Computed values

Within r²SCAN+D4, thenardite (Na2SO4) (Fddd) is found to have a calculated smallest direct gap of 6.030 eV.
Within r2SCAN meta-GGA, PtNiGe (Pnma, #62) is found to have a net magnetic moment of 0.00 μB per atom.
B2 CuPd (+3% biaxial strain in the (110) plane, other dimensions held) was studied in DFT (PBEsol), where its mean Fermi velocity equals 3.690 10⁵ m/s, its Drude plasma energy (mean over directions) equals 5.669 eV, its resistivity times mean free path, ρλ (mean over directions) equals 9.241 10⁻¹⁶ Ω m², its energy relative to the unstrained cell equals 27.84 meV/atom and its mean in-plane stress, positive in tension equals 10.48 GPa.
Within DFT (PBEsol), Al3InSb4 (R3m, #160) (remark: without LO-TO splitting) is found to have a highest zone-center phonon frequency of 321 cm⁻¹.
Within PET-OMAD-S+D3(BJ) (machine-learned potential), Y2GaInN4 (Cm) is found to have a formation energy of -0.99 eV per atom.
Within DFT-LDA, vacancy-ordered double perovskite cesium tellurium iodide is found to have a calculated smallest direct gap of 1.359 eV.
Within r2SCAN meta-GGA, Ca2SrLi2O4 (R-3m, #166) is found to have a calculated least direct gap of 4.34 eV.
Within DFT-LDA, Pd2Cd3 (P-3m1) is found to have a density of states within about 0.2 eV of the Fermi level of 0.368 states/eV per atom, a shear modulus (Hill average) of 26.92 GPa, a Young's modulus (Hill average) of 75.21 GPa, an elastic constant C11 of 160.6 GPa, an elastic constant C12 of 111.8 GPa and an elastic constant C13 of 81.91 GPa.
Within DFT (PBEsol), SnGeO4 (Cmmm, #65) is found to have a calculated smallest direct gap of 0.565 eV.
Within r²SCAN+rVV10, PdCs3F5 (P4/mbm, #127) is found to have a net magnetic moment of 0.00 μB per atom.
Ir2OsCoRe4 (Amm2, #38) was studied in r2SCAN meta-GGA, where its shear modulus equals 219.4 GPa and its Young's modulus equals 550 GPa.
Within r²SCAN+rVV10, PdCs2 (P6_3/mmc, #194) is found to have a net magnetic moment of 0.00 μB per atom.
Within r²SCAN+rVV10, AgTe3 (Im-3m, #229) is found to have a density of 7.27 g/cm³, an energy above competing phases of 11 meV/atom, a cohesive energy of 2.69 eV/atom and a states at Fermi level of 0.61 per eV per atom.
Within r²SCAN+rVV10, La3Sc (Pm-3m) is found to have a density of 5.81 g/cm³, an energy above competing phases of 46 meV/atom, a cohesive energy of 4.18 eV/atom and a states at Fermi level of 1.13 per eV per atom.
HgSrO2 (R-3m, #166) was studied in an optimally tuned hybrid (PBE-based), where its tuned share of exact exchange at short range equals 24.8 % and its spread of the Wannier function that it's tuned on equals 1.40 Å².
Within r²SCAN+rVV10, InBiPbS3 (P3m1, #156) is found to have a calculated least direct gap of 0.08 eV.